First-principles data

Formula; Space group; System; Theory; Remark; Result
MgBaSe2; Pnma; -; HSE06; -; "calculated lowest direct bandgap 2.52 eV; calculated E_gap with SO coupling 2.48 eV"
TaAu2; I4/mmm; -; r2SCAN; -; volume per atom 17.6 Å³/atom
LaLu0.625Sc0.375O3; Pnma; random alloy; HSE06; -; "calculated E_gap with SO coupling 5.78 eV; calculated bandgap bowing coefficient b 0.71 eV; band gap bowing with SOC 1.08 eV"
Cr2Nb2C3(201); C2/m; -; r2SCAN; -; γ_surf 1.99 J m⁻²
IrGaS; Pmn21; -; r2SCAN; -; total-energy difference E(nonpolar reference) − E(polar) 259 meV atom⁻¹
CsH2PO2; Pnma; -; r2SCAN; -; "formation energy relative to the convex hull 41 meV atom⁻¹; cohesive energy E_c 3.85 eV/atom; calculated density 2.96 g/cm3"
La2Ni2Ag3; C2/m; -; r2SCAN; -; compression modulus 77 GPa
Im-3m Fe(100) on F-43m ZnTe(100), fit 2; -; -; r²SCAN+rVV10; this method failed a lab check: work of separation; work of separation 1.47 J m⁻²
BiTaO4; Pnna; interstitial Zn; r²SCAN, against HSE06's band edges; -; "donor level below the CBM 1.14 eV; deepest defect level measured from the nearest band edge 1.14 eV"
Si49C40N11 glass (at.%, mass density 2.613 g cm⁻³); -; -; r²SCAN+rVV10; "a learned potential made the glass; the glass is under strong stress"; "k_min(300 K) in the Cahill-Pohl model 1.5 W m⁻¹ K⁻¹; high-temperature k_min from the Cahill model 2.3 W m⁻¹ K⁻¹; longitudinal sound velocity v_l 9.82 km s⁻¹; transverse elastic wave velocity 6.34 km s⁻¹"
CdMgSi2P4(001); I-4; terminated by a half layer of P over CdSi, from the bulk band edges; HSE06; -; surface electron affinity 4.14 eV
AlAg2Pd8; C2/m; -; r2SCAN; -; density of electronic states at ε_F 0.77 per eV per atom
SnPbMgS3(11-20); P3m1; t_film = 4.0 Å; PBEsol; -; calculated direct gap E_g,dir 2.337 eV
ruthenium(0001)/strontium hafnate (001) (orthorhombic perovskite structure) interface; -; -; r²SCAN+rVV10; this method failed a lab check: a work of adhesion's change between two substrates; "work of separation 1.66 J m⁻²; min(W_sep, 2γ_metal) 1.66 J m⁻²; contact angle 119 deg"
GaSiPS; P3m1; -; r²SCAN + SOC; -; "VB spin splitting 0.00 meV; conduction band spin-splitting energy 0.00 meV"
CsGaAsH; P3m1; -; PBEsol; -; compression modulus 34 GPa
As5Te25Se70 glass; -; -; r²SCAN+rVV10; "a learned potential made the glass; this method failed its lab check; its conductivities tend to be low"; "vibrational thermal conductivity at 100 K in the Allen–Feldman model 0.120 W m⁻¹ K⁻¹; vibrational thermal conductivity at 150 K in the Allen–Feldman model 0.124 W m⁻¹ K⁻¹; vibrational thermal conductivity at 200 K in the Allen–Feldman model 0.126 W m⁻¹ K⁻¹; vibrational thermal conductivity at 250 K in the Allen–Feldman model 0.126 W m⁻¹ K⁻¹; vibrational thermal conductivity at 400 K in the Allen–Feldman model 0.127 W m⁻¹ K⁻¹; vibrational thermal conductivity at 500 K in the Allen–Feldman model 0.127 W m⁻¹ K⁻¹"
YWN3; C2/c; Y vacancy, site 4e at 0 0.71 0.25, in the growth that favours it most; r²SCAN with HSE06 band edges; further charges may be stable; "defect formation energy ΔH_D,q (q = +1, E_F = E_V) 6.07 eV; defect formation energy ΔH_D,q (q = 0, E_F = E_V) 7.58 eV; defect formation energy ΔH_D,q (q = -1, E_F = E_V) 9.15 eV; defect formation energy ΔH_D,q (q = -3, E_F = E_V) 11.29 eV"
amorphous Al58Si25Ti11La6 oxide; -; -; r²SCAN+rVV10; a learned potential made the glass; mass density (ρ) 3.27 g/cm3
SnGaPt2Mg4; P-6m2; +1% strain along the [1-100] axis, no transverse cell relaxation; PBEsol; -; calculated energy gap 0.00 eV
Cu5Co; P4/mmm; +0.75% [001] uniaxial strain; MEAM (force field); -; lowest optical phonon frequency at Γ (imaginary shown as negative) 80.32 cm^-1
CuCoLa2C; P4/mmm; -; r2SCAN; -; "EFG V_zz (La) -31.8 ×10²¹ V/m²; electric field gradient asymmetry η at the lanthanum nucleus 0.14; absolute value of the nuclear quadrupole coupling constant of lanthanum 158 MHz; highest zero-field quadrupole resonance frequency of the La nuclei 33.9 MHz; EFG V_zz (Co) -8.84 ×10²¹ V/m²; electric field gradient asymmetry η at the cobalt nucleus 0.00"
MgPd4Zn5; P4/mmm; -; r2SCAN; -; "real part ε_1 of the complex permittivity for 633 nm light -14; imaginary relative permittivity (2nk) at 633 nm 12"
Sr5BaSSe3Te2; Cm; -; PBEsol; -; volume per atom 32.1 Å³/atom
C13H13NOS; Pc; -; r²SCAN+rVV10; -; energy offset between the first and second valence bands 0.00 eV
WV6Si; Pm-3; molybdenum substituting for vanadium (Mo_V), 1 out of 24; r2SCAN; -; substitutional energy 0.03 eV
Nb2PS10; P21212; T/K = 300; r²SCAN+rVV10; -; "wavenumber below which modes carry 50% of the heat in a polycrystal with 100 nm grains 37 cm^-1; wavenumber below which modes carry 90% of the heat in a polycrystal with 100 nm grains 113 cm^-1"
Y4Ge3Si; Pmm2; -; r2SCAN; -; "unscreened Drude ħω_p 3.79 eV; lowest principal unscreened plasma frequency 1.91 eV; lowest plasmon energy 15.07 eV; absorptance averaged over the solar spectrum in the opaque limit 52 %; visible light transmittance of a 10 nm film 33 %; hyperbolic bandwidth 0.48 eV"
half-Heusler NiScSb; -; neutral antimony vacancy defect (v_Sb), Sb-rich regime; r2SCAN; ends as Ni on Sb's site beside a vacancy of Ni; E_form 4.66 eV
Ru2Ba6ON6; R-3; -; r2SCAN; -; enthalpy of formation -0.94 eV/atom
Y3CaSe4; Cmmm; -; r2SCAN; -; "shortest Y–Se bond length 2.89 Å; shortest Ca–Se bond length 2.90 Å"
SrZrCo2; P4/mmm; on the lattice of CaZrCo2; PBEsol+SOC; -; net magnetization 0.12 μB per atom